First-principles data

| compound | symmetry | case | method | remark | result |
|---|---|---|---|---|---|
| Y2MoO3(SeO3)3 | P-1 | point defect H_i, in the growth that favours it most | r2SCAN with HSE06 band edges | - | charge-state +1 formation energy (EF at the VB maximum) -1.40 eV; charge-state 0 formation energy (EF at the VB maximum) 1.42 eV; charge-state -1 formation energy (EF at the VB maximum) 4.84 eV; charge-state -2 formation energy (EF at the VB maximum) 9.24 eV |
| melt-quenched amorphous Te–O–W (25 at.% Te, 68.8 at.% O and 6.2 at.% W) | - | - | r2SCAN+rVV10 | a learned potential made the glass; this method failed its lab check; its conductivities tend to be low | κAF at room temperature 0.502 W/(m·K); coefficient of thermal diffusivity at room temperature 0.241 mm²/s |
| MoPt3 | Pm-3m | - | MN15-L | - | net magnetic moment μ 0.5 μ_B/atom |
| CsSn2VBr8 | P-1 | - | r2SCAN+U+rVV10 | - | Weiss constant θ 0.65 K |
| AlSiAsS | P3m1 | - | r2SCAN and r2SCAN+rVV10 | signs depend on the cell's orientation | r33 Pockels coefficient 2.00 pm/V; r51 Pockels coefficient -0.97 pm/V; r22 Pockels coefficient -0.88 pm/V; r13 Pockels coefficient -0.63 pm/V |
| K2S2O5 | P21/m | - | DFT-r2SCAN | - | calculated Eg 3.8 eV |
| LiNiVO4 | P4322 | elements: metals | r2SCAN+U | - | lowest antisite pair formation energy 0.10 eV |
| SrPdPtBi2 | P21/m | - | r2SCAN+rVV10 | - | C44 15.7 GPa; C55 14.3 GPa; C66 17.2 GPa; C15 4.3 GPa; C25 -3.2 GPa; C35 -0.4 GPa |
| interface between Pd3B and SiGe(110) | - | - | r2SCAN with HSE06 band edges | this method failed its lab check | n-SBH 0.72 eV; p-SBH 0.32 eV |
| Lu2O3 | Ia-3 | - | BLYP | - | second-order elastic constant C33 222 GPa; second-order elastic constant C44 75.6 GPa; second-order elastic constant C66 75.6 GPa |
| W7MoSe16 | P-6m2 | Mo 3d5/2 core level | DFT-HSE06 | - | EB referred to the valence-band maximum (VBM) 227.11 eV |
| TlCu3In6SiTe13 | P1 | - | r2SCAN+rVV10 | - | formation energy -0.3 eV/atom |
| β-Si3N4 | P63/m | Ge on Si's site next to interstitial H | DFT-HSE06 | - | total magnetic moment in charge state +1 0 Bohr magnetons; total magnetic moment in charge state -1 0 Bohr magnetons |
| Ge3AsP2 | C2/m | - | DD-r2SCANH with spin-orbit coupling | - | offset of the lowest direct gap above the band gap computed with DD-r²SCANH 0.15 eV |
| CaYPt | P-62m | - | DFT-r2SCAN | - | net spin moment with SOC 0.15 μB per formula unit |
| Ag3AsS4 | Pmn21 | point defect P_S, site 4b at 0.23 0.66 0.58 | DFT-HSE06 | - | ε(+/0) − Ev 0.22 eV; Ec − ε(+/0) 1.35 eV; ε(0/−) − Ev 0.91 eV; Ec − ε(0/−) 0.65 eV |
| HfPdNiAl | F-43m | - | DFT-PBEsol | - | DOS within ~0.4 eV of EF 0.612 states/eV per atom |
| Zr2TiPd4Sb4 | I-42m | at 300 K | DFT-r2SCAN | - | median mean free path (MFP) of heat-conducting phonons 100 nm; median group velocity vg of the heat carriers 2.3 km s⁻¹; median relaxation time of heat-carrying phonons 36 ps |
| SrF2(110)/Ta(110) | - | - | r2SCAN+rVV10 | this method missed its lab check | clamped-ion relative permittivity of the film in the thickness direction 2.18 |
| ordered ZnTe0.25Se0.75 | P-43m | - | r2SCAN and r2SCAN+rVV10 | signs depend on the cell's orientation | r41 Pockels coefficient 2.48 pm/V |
| MgMnCr4O8 | F-43m | - | r2SCAN+U | - | cell volume per atom 11 Å³/atom |
| Cu2AlBSe4 | I-4 | - | HISS+SOC | - | calculated Eg 3.0 eV |
| TiMnRuAl | F-43m | j: 0.7, double counting: fixed, bands: pbesol, kelvin: 600 | PBEsol+DMFT at 600 K with J = 0.7 eV and a fixed double counting, paramagnetic | - | DMFT spectral gap in the paramagnetic state 0.0 eV; largest long-lived local moment along one axis in paramagnetic DMFT 2.00 Bohr magnetons; maximum DMFT instantaneous local moment √⟨m_z²⟩ 2.60 Bohr magnetons |
| C5H6N2O4 | P-1 | - | r2SCAN+rVV10 | - | average QTAIM atomic volume of C 8.1 Å3; average QTAIM atomic volume of H 3.8 Å3; average QTAIM atomic volume of O 16.6 Å3; average QTAIM atomic volume of N 12.1 Å3 |
| P(010)/CaO(100) interface | - | - | r2SCAN+rVV10 with HSE06 band edges | - | valence band offset of P with respect to CaO 1.01 eV; conduction band offset of P with respect to CaO -3.91 eV |
| Si5CSn4 | R3m | +1% biaxial strain in the (11-20) plane, other dimensions held | DFT-r2SCAN | - | DOS within ~0.2 eV of EF 0.065 states/eV per atom; strain energy per atom 2.597 meV/atom; average in-plane stress (tensile positive) 1.788 GPa |
| AgAlO2 | P63/mmc | - | DFT-r2SCAN | - | percent change in lattice parameter a per 1% change in volume 0.38; relative change in cell parameter c (%) for a relative volume change of 1% 0.24 |
| ZnAl10O16 | R3m | point defect V_O, site 9b at 0.19 0.81 0.02, in the growth that favours it most | r2SCAN with HSE06 band edges | further charges may be stable | formation energy with the Fermi level at midgap 2.17 eV |
| BaSr2(PO4)2 | R-3m | conduction electrons | HSE06 + SOC | - | thermopower S with 1e+18 carriers/cm³ at room temperature -395 μV K⁻¹; thermopower S with 1e+19 carriers/cm³ at room temperature -210 μV K⁻¹; thermopower S with 1e+20 carriers/cm³ at room temperature -115 μV K⁻¹; thermopower S with 1e+21 carriers/cm³ at room temperature -54 μV K⁻¹ |
| Ag2As3 | C2/m | conduction electrons | r2SCAN + SOC | The undoped crystal's own electrons and holes change the coefficient by 10 μV/K or more up to 10¹⁹ per cm³ at 600 K and up to 10¹⁹ at 900 K, and the second set's often at heavier doping and lower temperature too. Those values hang on the gap, and on giving electrons and holes the same relaxation time. r2SCAN usually makes a gap too narrow. HSE06 gives these bands a gap of 0.75 eV | thermopower S with 1e+18 carriers/cm³ at 600 K -266 μV K⁻¹; thermopower S with 1e+19 carriers/cm³ at 600 K -337 μV K⁻¹; thermopower S with 1e+20 carriers/cm³ at 600 K -171 μV K⁻¹; thermopower S with 1e+21 carriers/cm³ at 600 K -48 μV K⁻¹ |
| LaZn5(11-21)/BeS(100) | - | - | r2SCAN+rVV10 | this method failed a lab check: work of separation | work of separation 1.45 J m⁻² |
| ScNi4B4 | P42/nmc | - | DFT-r2SCAN | - | unscreened Drude plasma energy 3.94 eV; smallest principal value of unscreened ħω_p 3.80 eV; position of the lowest plasmon resonance 20.70 eV; localized surface plasmon resonance quality factor −ε1/ε2 at 633 nm 0.07; total solar absorptance of an opaque surface 41 %; visible light transmittance of a 10 nm film 24 % |